NbBiO4 [Imm2] | DFT (r2SCAN) | magnetic moment: 0.00 μB/atom
MoP(10-10) on SnO2(100) | r²SCAN+rVV10 (remark: this method failed a lab check: work of separation) | work of separation: 1.26 J/m²
TiK2TeS2 [Cmcm] | r²SCAN+rVV10 | bulk over shear modulus: 1.79 | longitudinal sound speed: 3.87 km/s | transverse sound speed: 2.19 km/s | mean sound speed: 2.44 km/s | Debye temperature: 238 K | minimum lattice thermal conductivity: 0.50 W/(m K)
Sc3BiS6 [P21/m] | r²SCAN+SOC | undoped conductivity over relaxation time (900 K): 0.00040 ×10¹⁸ per Ω m s
CuGe2N3 [Cmc21] | DFT (r2SCAN) | formation energy: -0.02 eV/atom
MoO2ICl [Cc] | r²SCAN+rVV10 | electron mass (along c): 0.26 m_e | electron mass (normal to the bc plane): 2.1 m_e | electron mass (along b): 12 m_e
GaN, As_N–Zn_Ga pair | hybrid DFT (HSE06) (remark: As_N–Zn_Ga(+3) can rearrange into a lower defect; As_N–Zn_Ga can rearrange into a lower defect) | net spin moment (charge +3): 0 μB
VGaMgO4(101) slab [Imma], top layer half a plane of O, then MgV2, from the bulk band edges | hybrid DFT (HSE06) | surface electron affinity: 3.36 eV
SO2 [Aea2] | r²SCAN+rVV10 | gap slope with pressure: -224 meV/GPa | calculated gap slope with log volume: 2.62 eV | calculated least direct gap slope with log volume: 1.07 eV | hydrostatic bulk modulus: 11.7 GPa
BiP3O9 [P21/c] | DFT (r2SCAN) | elastic constant (C46): -3.8 GPa
Pb3CuHf5(10-10) slab [P63/mcm] | DFT (r2SCAN) | work function: 4.33 eV
PdAgSe2 [R3m] | DFT (r2SCAN) | formation energy: -0.18 eV/atom
amorphous Si91La9 oxide | r²SCAN+rVV10 (remark: a learned potential made the glass; the cells have voids; this method failed its lab check; its conductivities tend to be low) | Allen-Feldman thermal conductivity (100 K): 0.440 W/(m K) | Allen-Feldman thermal conductivity (150 K): 0.607 W/(m K) | Allen-Feldman thermal conductivity (200 K): 0.725 W/(m K) | Allen-Feldman thermal conductivity (250 K): 0.811 W/(m K) | Allen-Feldman thermal conductivity (400 K): 0.966 W/(m K) | Allen-Feldman thermal conductivity (500 K): 1.02 W/(m K)
IrFeTlO6 [P312] | r²SCAN+U | volume: 12.1 Å³/atom
YGeBi [Cmcm] | r²SCAN+rVV10 | states at the Fermi level: 0.31 per eV per atom
Sn2Pd2ScLa [P-3m1] | DFT (r2SCAN) | mean interband ε2 from 800 to 2500 nm: 20
In2SrBa2AsP3 [Cm] | hybrid DFT (HSE06) | calculated band gap: 0.94 eV
InAu3Ca3 [Pnma] | DFT (r2SCAN) | states at the Fermi level per eV per atom of its element (Ca 3d): 0.34 | states at the Fermi level per eV per atom of its element (Au 5d): 0.046 | states at the Fermi level per eV per atom of its element (In 5s): 0.049 | states at the Fermi level per eV per atom of its element (In 5p): 0.78
La6N2O2SeS3 [Cm] | DFT (r2SCAN) | volume: 23.6 Å³/atom
SnTi9O20 [C2/m] | r²SCAN shifted to the HSE06 gap | onset of direct absorption at 1 per μm: 4.00 eV | calculated onset above band gap: 0.56 eV | onset of direct absorption at 10 per μm: 4.29 eV | direct absorption at 589 nm: 0.00 per μm | efficiency of an ideal solar cell 0.5 μm thick by direct absorption: 0.2 %
Sc5LiS8 [F-43m] | hybrid DFT (HSE06) | calculated least direct gap: 2.77 eV | calculated band gap with spin-orbit coupling: 2.74 eV
2H-CuYO2 [P63/mmc], electrons | r²SCAN+SOC | Seebeck coefficient at 600 K (doping 1e+18 per cm³): -675 μV/K | Seebeck coefficient at 600 K (doping 1e+19 per cm³): -477 μV/K | Seebeck coefficient at 600 K (doping 1e+20 per cm³): -284 μV/K | Seebeck coefficient at 600 K (doping 1e+21 per cm³): -120 μV/K
Sn2TeS2 [R-3m] | rev-vdW-DF2 | calculated band gap: 0.00 eV
ZrSSe on PtTeSe | r²SCAN+rVV10 with HSE06 band edges (remark: this method failed a lab check: barrier for holes) | hole barrier from the lower sheet into the upper: 0.619 eV